{"formula": "rocksalt gallium telluride", "case": "+6.75% shear strain between [001] and [110]", "xc": "LDA", "lowest zone-center optical phonon frequency (negative if imaginary) [cm^-1]": 86.03}
{"formula": "InRhNbLi", "sg": "F-43m, #216", "xc": "r²SCAN", "modulus of elasticity in shear [GPa]": 70.0, "Young's modulus (Y) [GPa]": 182, "Poisson's ratio (μ)": 0.30, "density [g/cm³]": 8.39, "B [GPa]": 149, "elastic anisotropy (universal index)": 0.54}
{"formula": "FrNiBr3", "sg": "P63/mmc", "case": "neutral Ni vacancy, 30-atom cell", "xc": "DD-RSH-CAM", "calculated max. energy gap near E_F [eV]": 5.195, "calculated E_LUMO − E_HOMO [eV]": 0.112, "total magnetic moment per cell [μ_B]": 8, "highest spin moment of any atom [μ_B]": 1.825}
{"formula": "Hf3Mn2Ni", "sg": "P4/mmm", "xc": "r²SCAN", "electric field gradient V_zz at Mn [×10²¹ V/m²]": 1.57, "asymmetry parameter of the electric field gradient at Mn": 0.00, "Mn NQCC (absolute value) [MHz]": 12.5, "Mn NQR frequency ν_NQR (highest line) [MHz]": 3.75, "electric field gradient V_zz at Ni [×10²¹ V/m²]": -2.76, "asymmetry parameter of the electric field gradient at Ni": 0.00}
{"formula": "Ta3ZrCa3N8", "sg": "R-3m, #166", "xc": "r²SCAN", "Ta–N nearest-neighbor distance [angstrom]": 2.12, "Zr–N nearest-neighbor distance [angstrom]": 2.18, "Ca–N nearest-neighbor distance [angstrom]": 2.43}
{"formula": "CuCs5Sb2", "sg": "R-3m, #166", "xc": "r2SCAN+D3(BJ)", "ΔH_f [eV/atom]": -0.49}
{"formula": "W2FeLiO8", "sg": "C2/c, #15", "xc": "r2SCAN+U", "formation energy relative to the convex hull [meV per atom]": 0.0, "density [g/cm³]": 7.11, "observed": "density = 7.14 g/cm³ (directly measured density)"}
{"formula": "Ag2Mg3Y", "sg": "P6_3/mmc, #194", "xc": "r²SCAN", "remark": "metallic, and in good metals electrons carry most of the heat", "B/G ratio": 2.33, "longitudinal sound velocity [km/s]": 4.37, "transverse sound velocity [km/s]": 2.29, "mean sound speed [km/s]": 2.56, "Debye temperature [K]": 274, "lower limit of lattice thermal conductivity [W/mK]": 0.64}
{"formula": "CdCaPH", "sg": "P6_3mc, #186", "xc": "r2SCAN shifted to the HSE06 gap", "calculated onset energy in excess of the band gap E_g [eV]": 0.69, "absorption threshold for vertical transitions at α = 10 μm⁻¹ [eV]": 3.20, "linear absorption coefficient (direct transitions, 589 nm) [per μm]": 0.00, "ideal solar cell efficiency for a 0.5 μm thick absorber with direct absorption only [%]": 9.1}
{"formula": "MgBa2SbAs", "sg": "Cmc2_1, #36", "xc": "r2SCAN+rVV10", "B/G ratio": 1.79, "longitudinal sound velocity [km/s]": 3.54, "transverse sound velocity [km/s]": 2.00, "mean sound speed [km/s]": 2.23, "Debye temperature [K]": 203, "lower limit of lattice thermal conductivity [W/mK]": 0.39}
{"formula": "K3BaCe2O6", "sg": "C2/m", "xc": "r2SCAN+U", "magnetic moment at the Ce site [μ_B]": 0.49}
{"formula": "AuK2P", "sg": "Cmcm, #63", "xc": "r2SCAN+rVV10", "C44 [GPa]": 22.9, "C55 [GPa]": 6.9, "C66 [GPa]": 9.0}
{"formula": "orthorhombic distrontium silicide", "case": "N-for-Si substitution (N_Si)", "xc": "r2SCAN with HSE06 band edges", "ZPL (h⁺ capture at q = 0) [eV]": 0.64, "lattice relaxation energy for hole capture by the 0 charge state [eV]": 0.26, "average phonon energy for hole capture in charge state 0 [meV]": 26, "lower-bound estimate of the Huang–Rhys parameter S for hole trapping in charge state 0": 10.1, "classical barrier height E_b for nonradiative h⁺ capture at q = 0 [eV]": 0.14, "emission peak energy for radiative hole capture in charge state 0 [eV]": 0.38}
{"formula": "(0001) Tb5Sb3 surface", "sg": "P6_3/mcm, #193", "case": "top layer Tb3Sb3, then 2 Tb", "xc": "r2SCAN+rVV10", "work function [eV]": 3.65}
{"formula": "Ni(HSeO3)2·4H2O", "sg": "C2/c, #15", "xc": "r2SCAN+U+rVV10", "formation energy relative to the convex hull [meV per atom]": 2, "density [g/cm³]": 2.76}
{"formula": "BeK4As2", "sg": "R-3m, #166", "case": "hole transport", "xc": "HSE06 + spin-orbit coupling", "remark": "The holes are so heavy that they may hop rather than move in bands, which the calculation assumes", "maximum PF/τ at room temperature [×10¹⁰ W/(m K² s)]": 17, "maximum PF/τ at 600 K [×10¹⁰ W/(m K² s)]": 19, "maximum PF/τ at 900 K [×10¹⁰ W/(m K² s)]": 19}